HSE gives a Li atom occupying a Cd lattice site in Na₄CdU₃N₈ (space group R-3m, rhombohedral) an acceptor ionization energy (0/-1) of 0.04 eV and a (0/-1) acceptor level below the conduction band of 2.23 eV. r²SCAN with HSE06 band edges gives a H interstitial in BaLa₂Sc₂O₇ (space group P4₂/mnm, tetragonal) a (+1/-1) transition level above the valence band of 3.14 eV and a (+1/-1) transition level below the conduction band of 2.19 eV. HSE gives an O-site vacancy in WSb₂O₆ (space group P-1, triclinic) (site 2i at 0.31 0.12 0.44) (remark: further charges may be stable) a (+2/0) transition level above the valence band of 2.09 eV and a (+2/0) transition level below the conduction band of 0.35 eV. PBE0 predicts that the Hf–C complex (Hf_In–C_O) in cubic In₂O₃ (remark: C_O–Hf_In(+2) has rearranged away from the named sites) has a (+2/0) transition level above the valence band of 2.88 eV. HSE predicts that a F atom occupying a S lattice site in ordered GeSe₀.₇₅S₀.₂₅ (space group P-1, triclinic) has a (+1/-1) transition level above the valence band of 1.09 eV and a (+1/-1) transition level below the conduction band of 0.38 eV. PBE0 gives the Ti–F complex (Ti_Hf–F_O) in o-HfO₂ (space group Pca2₁, orthorhombic) a (+2/+1) double donor level above the valence band of 0.88 eV, a (+1/0) donor level above the valence band of 3.74 eV and an acceptor ionization energy (0/-1) of 5.29 eV. HSE predicts that a native Ti interstitial in α-TiNI (space group Pmmn, orthorhombic) (remark: further charges may be stable) has a (+4/+3) transition level above the valence band of 0.46 eV, a (+4/+3) transition level below the conduction band of 0.08 eV, a (+3/+2) triple donor level above the valence band of 0.50 eV, a (+3/+2) triple donor level below the conduction band of 0.05 eV, a (+2/+1) double donor level above the valence band of 0.52 eV and a (+2/+1) double donor level below the conduction band of 0.02 eV. HSE gives a Li atom occupying a Mg lattice site in MgP₂O₆ (space group C2/c, monoclinic) (site 4c at 0.25 0.25 0) (remark: further charges may be stable) an acceptor ionization energy (0/-1) of 0.88 eV and a (0/-1) acceptor level below the conduction band of 6.86 eV. HSE predicts that a Nb atom occupying a Zr lattice site in ordered Zr₀.₅Ti₀.₅O₂ (space group P2/c, monoclinic) (remark: further charges may be stable) has a (+1/0) donor level above the valence band of 3.34 eV and a donor ionization energy (+1/0) of 1.41 eV. r²SCAN with HSE06 band edges predicts that antisite Zn on the As sublattice in nowackiite (Cu₆Zn₃As₄S₁₂) (site 9b at 0.16 0.12 1.0) has an acceptor ionization energy (0/-1) of 0.07 eV and a (0/-1) acceptor level below the conduction band of 1.57 eV. r²SCAN with HSE06 band edges gives a Zn-site vacancy in ordered Cd₀.₅Zn₀.₅S (space group P-4m2, tetragonal) (remark: further charges may be stable) a (+2/0) transition level above the valence band of 0.54 eV, a (+2/0) transition level below the conduction band of 2.01 eV, a (-1/-2) double acceptor level above the valence band of 1.16 eV and a (-1/-2) double acceptor level below the conduction band of 1.38 eV. HSE gives a Ru interstitial in cubic Sc₂O₃ (space group Ia-3, cubic) (remark: further charges may be stable) a (+1/0) donor level above the valence band of 4.64 eV and a donor ionization energy (+1/0) of 1.08 eV. r²SCAN with HSE06 band edges predicts that Li on Ga's site in K2LiGaF6 (space group Fm-3m) (remark: further charges may be stable) has a (-1/-2) double acceptor level above the valence band of 4.25 eV and a (-1/-2) double acceptor level below the conduction band of 4.78 eV. r²SCAN+rVV10 with HSE06 band edges gives a Br-site vacancy in GaPoBr (space group P2₁/c, monoclinic) a (+1/0) donor level above the valence band of 1.10 eV, a donor ionization energy (+1/0) of 1.09 eV, an acceptor ionization energy (0/-1) of 1.23 eV and a (0/-1) acceptor level below the conduction band of 0.97 eV. r²SCAN+rVV10 with HSE06 band edges predicts that a Li interstitial in antifluorite Na₂Se has a (+1/0) donor level above the valence band of 2.96 eV and a donor ionization energy (+1/0) of 0.09 eV. DD-RSH-CAM predicts that an Al atom occupying a Zn lattice site in CaZn₂Sb₂ (space group P-3m1, trigonal) (remark: further charges may be stable) has a (+1/0) donor level above the valence band of 0.58 eV and a donor ionization energy (+1/0) of 0.00 eV. r²SCAN+rVV10 with HSE06 band edges gives a native Te interstitial in Te₂O₃F₂ (space group P-1, triclinic) (remark: further charges may be stable) a (+6/+4) transition level above the valence band of 0.96 eV, a (+6/+4) transition level below the conduction band of 3.70 eV, a (+4/+2) transition level above the valence band of 1.63 eV, a (+4/+2) transition level below the conduction band of 3.03 eV, a (+2/0) transition level above the valence band of 2.33 eV and a (+2/0) transition level below the conduction band of 2.33 eV. r²SCAN with HSE06 band edges predicts that a Mn atom occupying a Ba lattice site in Ba₃P₆O₆N₈ (space group P-3, trigonal) (site 2d at 1/3 2/3 0.11) (remark: further charges may be stable) has an acceptor ionization energy (0/-1) of 4.31 eV, a (0/-1) acceptor level below the conduction band of 1.72 eV and a (-1/-3) transition level above the valence band of 5.42 eV. DD-RSH-CAM gives a Li atom occupying a Zn lattice site in defect chalcopyrite ZnGa₂Se₄ (remark: further charges may be stable) an acceptor ionization energy (0/-1) of 0.41 eV and a (0/-1) acceptor level below the conduction band of 2.58 eV. HSE predicts that a Gd atom occupying a Hf lattice site in HfS₂ (space group R-3m, rhombohedral) (remark: 4f levels left out) has an acceptor ionization energy (0/-1) of 0.03 eV and a (0/-1) acceptor level below the conduction band of 1.75 eV. r²SCAN with HSE06 band edges gives Mg on Cu's site in AgCu2PSe4 (space group I-42m) (remark: further charges may be stable) a (+1/0) donor level above the valence band of 1.24 eV and a donor ionization energy (+1/0) of 0.01 eV. HSE predicts that a native Hf interstitial in BaHfN₂ (space group P4/nmm, tetragonal) (remark: further charges may be stable) has a (+4/+3) transition level above the valence band of 2.19 eV, a (+4/+3) transition level below the conduction band of 0.10 eV, a (+3/+2) triple donor level above the valence band of 2.23 eV, a (+3/+2) triple donor level below the conduction band of 0.06 eV, a (+2/+1) double donor level above the valence band of 2.26 eV and a (+2/+1) double donor level below the conduction band of 0.02 eV. DD-RSH-CAM predicts that an As atom occupying a S lattice site in PtS₂ (space group R-3m, rhombohedral) has a (+1/0) donor level above the valence band of 0.19 eV, a donor ionization energy (+1/0) of 1.54 eV, an acceptor ionization energy (0/-1) of 0.71 eV and a (0/-1) acceptor level below the conduction band of 1.01 eV. DD-RSH-CAM gives antisite Ca on the Sr sublattice in SrCa₅S₆ (space group C2/m, monoclinic) (remark: further charges may be stable) a (+2/0) transition level above the valence band of 0.13 eV and a (+2/0) transition level below the conduction band of 4.10 eV. HSE gives a native F interstitial in BaSiF₆ (space group R-3m, rhombohedral) a (+1/0) donor level above the valence band of 0.84 eV, a donor ionization energy (+1/0) of 9.32 eV, an acceptor ionization energy (0/-1) of 3.43 eV and a (0/-1) acceptor level below the conduction band of 6.73 eV. r²SCAN+rVV10 with HSE06 band edges predicts that a Co interstitial in InAs (remark: further charges may be stable) has a (+2/+1) double donor level above the valence band of 0.04 eV and a (+2/+1) double donor level below the conduction band of 0.38 eV. HSE predicts that a H interstitial in ordered Ga₀.₂₅Al₀.₇₅N (space group Cm, monoclinic) has a (+1/-1) transition level above the valence band of 2.97 eV and a (+1/-1) transition level below the conduction band of 1.91 eV. r²SCAN+rVV10 with HSE06 band edges predicts that a S-site vacancy in WMoSe₂S₂ (space group P-6m2, hexagonal) (remark: further charges may be stable) has an acceptor ionization energy (0/-1) of 1.00 eV and a (0/-1) acceptor level below the conduction band of 0.25 eV. HSE predicts that a Li interstitial in B3 ZnO has a (+1/0) donor level above the valence band of 2.37 eV and a donor ionization energy (+1/0) of 0.03 eV. Measurements on ZnO (P63mc) find a defect level below the conduction band of 0.05 eV (for Li, donor, interstitial). r²SCAN+rVV10 with HSE06 band edges predicts that an O atom occupying an As lattice site in ordered InAs₀.₇₅P₀.₂₅ (space group Pmm2, orthorhombic) (site 2g at 0 0.25 0.75) has a (+1/0) donor level above the valence band of 0.63 eV and a donor ionization energy (+1/0) of 0.00 eV. r²SCAN with HSE06 band edges predicts that a B atom occupying a C lattice site in Al₄CO₄ (space group Cmc2₁, orthorhombic) (remark: further charges may be stable) has a (+1/0) donor level above the valence band of 1.38 eV, a donor ionization energy (+1/0) of 3.80 eV, an acceptor ionization energy (0/-1) of 2.83 eV and a (0/-1) acceptor level below the conduction band of 2.35 eV. DD-RSH-CAM predicts that a Mo atom occupying an As lattice site in zircon-type HoAsO₄ (remark: 4f levels left out) has a (+1/0) donor level above the valence band of 5.08 eV and a donor ionization energy (+1/0) of 3.04 eV.